Calculated properties

Calculations on Bi2SeS2 in R-3m with r²SCAN+rVV10 yield a conventional cell volume (hexagonal axes) of 407.2 Å³, a number of formula units Z of 3 and a volume per atom of 27.15 Å³.